Simulation summary

compound & space group & case & theory & result \\
\hline
La2AgSn & Fm-3m & 119Sn Mössbauer spectrum & DFT (r2SCAN) & isomer shift (IS) at the Sn site relative to CaSnO$_{3}$ or SnO$_{2}$ 1.98 mm/s; quadrupole splitting ΔE$_{Q}$ of Sn 0.00 mm/s \\
SnZn$_{2}$Ir$_{4}$Zr & P4/mmm & recoil-free γ-ray resonance absorption by tin-119 & DFT (r2SCAN) & isomer shift (IS) at the Sn site relative to CaSnO$_{3}$ or SnO$_{2}$ 1.08 mm/s; quadrupole splitting ΔE$_{Q}$ of Sn 0.18 mm/s; Sn-site V$_{zz}$ -2.21 ×10²¹ V/m²; tin electric field gradient (EFG) asymmetry parameter 0.00 \\